marcasite-type ruthenium diarsenide, -1% (001) biaxial strain by DFT (PBEsol) => longest center-to-vertex distance in the Ru coordination polyhedron 2.457 angstrom, out-of-plane strain ε⊥ for the (001) orientation 0.583 %